Ti5NiBSi2 in Amm2 | CHGNet 0.3.0 (machine-learned potential) | volume of the unit cell 250.1 Å³ | number of formula units Z 2 | volume per atom 13.89 Å³
tetragonal TiSnSr2O6 in P4/mmm | GGA-PBEsol | volume of the unit cell (Z = 1) 126.1 Å³
tetragonal CaH2GeO4 in I-42d | GGA-PBEsol | volume of the unit cell (32 atoms) 324.9 Å³
K2TlScCl6 in R3 | r2SCAN+rVV10 | volume of the unit cell (hexagonal axes, 30 atoms) 915.9 Å³
cubic Ti3MgN in Pm-3m | mBEEF | volume of the unit cell 72.20 Å³ | number of formula units Z 1
tetragonal Mo10ScLa in I4/mmm | HSE | volume of the unit cell (24 atoms) 403.0 Å³ | volume per atom 16.79 Å³
tetragonal MnWNb6 in I4/mmm | r²SCAN | volume of the unit cell 273.6 Å³ | number of atoms in the cell 16 | volume per atom 17.10 Å³
CsRhO2 in C2/m | r2SCAN+rVV10 | volume of the unit cell (16 atoms) 363.5 Å³ | volume per atom 22.72 Å³